Computed values

tetragonal Y3Mg4Ag (P4/mmm) was studied in r2SCAN, where its absorption of a small sphere in water (400 to 700 nm) equals 22 μm²/μm³ and its absorption of a small sphere in water (700 to 1350 nm) equals 4.9 μm²/μm³.

Within LDA, cubic ScHgZnAl (F-43m) is found to have a volume of 17.2 Å³/atom.

Within SevenNet-l3i5 (machine-learned potential), HfZrSi4C6 (Cm) (+2% biaxial strain in the (001) plane) is found to have a volume of 12.3 Å³/atom.

Within r2SCAN+rVV10 with HSE06 band edges, P4/nmm PrSF(001) on Fd-3m Si(110), fit 4 (remark: 4f levels left out) is found to have a valence offset (film less substrate) of -1.68 eV and a conduction offset (film less substrate) of -0.717 eV.

PbTiP2O8 (C2/m) was studied in HSE06+BSE, where its binding energy of the lowest direct exciton equals 1.082 eV, its energy of the lowest bright exciton equals 3.479 eV and its refractive index at 589 nm with excitons equals 2.029.

monoclinic calcium acetylide-III was studied in r2SCAN, where its elastic constant (C44) equals 16.7 GPa, its elastic constant (C55) equals 55.0 GPa, its elastic constant (C66) equals 1.2 GPa, its elastic constant (C15) equals -19.0 GPa, its elastic constant (C25) equals 11.7 GPa and its elastic constant (C35) equals 1.7 GPa.

Within vdW-DF-cx, trigonal TiNbC (P-3m1) (P-3m1 ordered phase, 25% dissimilar pairs) is found to have a density of states within about 0.4 eV of the Fermi level of 0.778 states/eV per atom.

Within r2SCAN+U, spinel cadmium chromite (Fd-3m) is found to have a field gradient Vzz (Cd) of 0.00 ×10²¹ V/m², a field gradient Vzz (Cr) of -2.51 ×10²¹ V/m², a field gradient's asymmetry (Cr) of 0.00, a quadrupole coupling size (Cr) of 9.10 MHz, a highest NQR line (Cr) of 4.55 MHz and a field gradient Vzz (O) of 0.55 ×10²¹ V/m².

Within HSE06, gamma-silicon nitride (Fd-3m) (+3% (111) biaxial strain) is found to have a lowest optical phonon at the zone centre (negative if imaginary) of 301.8 cm⁻¹.

Within r2SCAN, rhombohedral K2SrCr2O8 (R-3m) is found to have a shear modulus of 20.2 GPa, a Young's modulus of 52.8 GPa, a Poisson ratio of 0.31, a density of 3.41 g/cm³, a hydrostatic bulk modulus of 45.6 GPa and a universal anisotropy index of 0.27.

Within r2SCAN+U, huebnerite manganese(II) tungstate is found to have a density of 7.22 g/cm³ and an energy above competing phases of -96 meV/atom. When it is measured, the density is 7.234 g/cm³ (huebnerite, calculated from lattice constants, X-ray cell).

the amorphous Si0.7Al0.3O0.74N0.74–1L-MoS2 interface was studied in r2SCAN (remark: a learned potential made the glass; this method failed its lab check), where its insulator density equals 2.606 g/cm³ and its insulator's optical permittivity equals 2.988.

Within r2SCAN+SOC, cubic Ca6Ge2O (Fm-3m) (remark: The undoped crystal's own electrons and holes change the coefficient by 10 μV/K or more up to 10¹⁹ per cm³ at 600 K and up to 10²⁰ at 900 K, and the second set's often at heavier doping and lower temperature too. Those values, of which some even have their sign reversed, hang on the gap, and on giving electrons and holes the same relaxation time. r2SCAN usually makes a gap too narrow. HSE06 gives these bands a gap of 0.79 eV) is found to have a undoped carriers of each sign (300 K) of 1.4e+15 per cm³, a undoped carriers of each sign (600 K) of 8.4e+17 per cm³ and a undoped carriers of each sign (900 K) of 9.2e+18 per cm³.

Within HSE06, orthorhombic Mn2GeSe4 (Pnma) is found to have a theoretical least direct gap of 1.46 eV.

Within r2SCAN+rVV10, Ge3S2Te4 (P3m1) (at 4 GPa) is found to have a density of states within about 0.2 eV of the Fermi level of 0.542 states/eV per atom.

Within r2SCAN+rVV10 with HSE06 band edges, a PdS2/In2Se3-up van der Waals heterostructure (remark: this method failed a lab check: barrier for holes) is found to have a hole barrier from the lower sheet into the upper of -0.620 eV.